Computed values

| compound | symmetry | method | remark | result |
|---|---|---|---|---|
| MgNi2Ti | Fm-3m | r²SCAN-L | - | unit cell volume (Z = 4) 214.6 Å³; volume per atom 13.42 Å³ |
| Co4Cu2Ni3Pt3 | I4/mmm | PET-OMat-S (machine-learned potential) | - | unit cell volume 295.6 Å³; number of formula units Z 2 |
| Ba2LaO6Ta | R-3 | RPBE | - | unit cell volume (hexagonal axes, 30 atoms) 510.4 Å³; volume per atom 17.01 Å³ |
| H6IrNaPb | P3m1 | r²SCAN+rVV10 | - | unit cell volume 99.97 Å³; number of atoms in the cell 9 |
| rutile HfO2 | P42/mnm | DFT (r2SCAN) | - | unit cell volume (6 atoms) 75.36 Å³ |
| CoLi2O4Sr | I-42m | DFT (r2SCAN) | - | unit cell volume (Z = 2) 187.8 Å³ |
| Al3Ga2As5 | Imm2 | DFT (r2SCAN) | - | unit cell volume 456.8 Å³; number of atoms in the cell 20; volume per atom 22.84 Å³ |
| F6K2LiMn | I4/mmm | PBE+U | - | unit cell volume 271.2 Å³; number of atoms in the cell 20 |
| BeHgSi2As4 | I-4 | HSEsol | - | unit cell volume (Z = 2) 333.1 Å³ |
| Ba2GeO4 | Pnma | SevenNet-0 (machine-learned potential) | - | unit cell volume (28 atoms) 496.8 Å³; volume per atom 17.74 Å³ |
| HfS2Te2Zr | Cm | r²SCAN+D3(BJ) | - | unit cell volume (12 atoms) 325.4 Å³ |
| La2RhScZn2 | I4/mmm | DFT (r2SCAN) | - | unit cell volume (24 atoms) 545.3 Å³ |
| B8Nb7Ru6 | P6/m | DFT (r2SCAN) | - | unit cell volume 245.5 Å³; number of formula units Z 1 |
| In3Al2B3P8 | P222 | MS-B86bl | - | unit cell volume (16 atoms) 299.9 Å³ |
| GaInPb2S5 | Cmc2_1 | DFT (r2SCAN) | - | unit cell volume (Z = 4) 847.8 Å³ |
| AuInO5Pb | P-4c2 | r²SCAN+rVV10 | - | unit cell volume 386.9 Å³; number of formula units Z 4 |
| CsF8Re | P4/nmm | DFT (r2SCAN) | - | unit cell volume 316.4 Å³; number of formula units Z 2 |
| Cd2S3SeZn2 | Cmm2 | DFT (PBEsol) | - | unit cell volume 361.5 Å³; number of formula units Z 2 |
| AgBr3Co | R3c | r²SCAN+U+rVV10 | - | unit cell volume (hexagonal axes, Z = 6) 718.8 Å³ |
| Al2C2CrZr3 | P3m1 | hybrid DFT (HSE06) | doubtful | unit cell volume (8 atoms) 128.8 Å³ |
| cubic Cl6K2Sn | Fm-3m | DFT (r2SCAN) | - | unit cell volume (36 atoms) 1006 Å³; volume per atom 27.95 Å³ |
| AsSc6Se3 | P2_1/m | DFT (r2SCAN) | - | unit cell volume 430.8 Å³; number of formula units Z 2 |
| Ca4Cu5Si3 | Cm | DFT (r2SCAN) | - | unit cell volume (Z = 2) 438.2 Å³ |
| Rh4ZnGa3 | R-3m | DFT (r2SCAN) | - | unit cell volume (hexagonal axes, 24 atoms) 322.1 Å³ |
| Ag2SeTe2Ti | Cmc2_1 | hybrid DFT (HSE06) | - | unit cell volume 713.2 Å³; number of atoms in the cell 24; volume per atom 29.72 Å³ |
| MnNi4 | Immm | MACE-MPA-0 (machine-learned potential) | - | unit cell volume 112.9 Å³; number of atoms in the cell 10 |
| CaCuOS | Pmmm | DFT (PBE) | - | unit cell volume (Z = 1) 67.30 Å³; volume per atom 16.82 Å³ |
| Cu2S4TiZn | Pmn2_1 | DFT (r2SCAN) | - | unit cell volume 302.2 Å³; number of atoms in the cell 16 |
| BrClCsTl | P4mm | DFT (PBE) | - | unit cell volume (Z = 1) 172.1 Å³ |
| GeMnO6Te | P4_2nm | r²SCAN+U+rVV10 | - | unit cell volume (18 atoms) 193.0 Å³; volume per atom 10.72 Å³ |
| BaOSb2Sr2Zn | I4mm | MACE-MPA-0 (machine-learned potential) | - | unit cell volume 456.1 Å³; number of formula units Z 2; volume per atom 32.58 Å³ |
| HgMg4S2Se3 | R3m | AM05 | - | unit cell volume (hexagonal axes) 777.8 Å³; number of atoms in the cell 30 |